Nb3S6Sn [P6322]
functional: r2SCAN + spin-orbit coupling
remark: The undoped crystal's own electrons and holes change the coefficient by 10 μV/K or more up to 10²¹ per cm³ at 300 K, up to 10²¹ at 600 K and up to 10²¹ at 900 K, and the second set's often at heavier doping and lower temperature too. Those values hang on the overlap, and on giving electrons and holes the same relaxation time. r2SCAN can close a real gap. HSE06 gives these bands no gap
undoped conductivity over relaxation time (a, 300 K): 150 ×10¹⁸ per Ω m s
undoped conductivity over relaxation time (a, 600 K): 150 ×10¹⁸ per Ω m s
undoped conductivity over relaxation time (a, 900 K): 140 ×10¹⁸ per Ω m s
undoped conductivity over relaxation time (c, 300 K): 9.1 ×10¹⁸ per Ω m s
undoped conductivity over relaxation time (c, 600 K): 8.7 ×10¹⁸ per Ω m s
undoped conductivity over relaxation time (c, 900 K): 8.3 ×10¹⁸ per Ω m s

CdO3Pb [Pnma]
functional: r2SCAN + spin-orbit coupling
remark: The undoped crystal's own electrons and holes change the coefficient by 10 μV/K or more up to 10¹⁹ per cm³ at 300 K, up to 10²⁰ at 600 K and up to 10²¹ at 900 K, and the second set's often at heavier doping and lower temperature too. Those values, of which some even have their sign reversed, hang on the gap, and on giving electrons and holes the same relaxation time. r2SCAN usually makes a gap too narrow
undoped conductivity over relaxation time (600 K): 1.8 ×10¹⁸ per Ω m s
undoped conductivity over relaxation time (900 K): 4.8 ×10¹⁸ per Ω m s

AlSSi [R-3m]
functional: HSE06 + spin-orbit coupling
undoped conductivity over relaxation time (a, 900 K): 0.0020 ×10¹⁸ per Ω m s
undoped conductivity over relaxation time (c, 900 K): 0.00057 ×10¹⁸ per Ω m s

AsSe2 [C2/m]
functional: HSE06 + spin-orbit coupling
undoped conductivity over relaxation time (best conducting, 600 K): 0.00087 ×10¹⁸ per Ω m s
undoped conductivity over relaxation time (best conducting, 900 K): 0.046 ×10¹⁸ per Ω m s
undoped conductivity over relaxation time (second, 600 K): 0.00053 ×10¹⁸ per Ω m s
undoped conductivity over relaxation time (second, 900 K): 0.029 ×10¹⁸ per Ω m s
undoped conductivity over relaxation time (third, 600 K): 8.6e-05 ×10¹⁸ per Ω m s
undoped conductivity over relaxation time (third, 900 K): 0.0049 ×10¹⁸ per Ω m s